[r2SCAN+U] W2O5 (space group P2/m, No. 10): mean Bader charge (W) = 2.90 e, mean Bader charge (O) = -1.16 e